DFT results

formula; symmetry; functional; conventional cell volume (Z = 4) [Å³]
ScAlO3; C2/m; rigid-ion Morse (force field); 208.4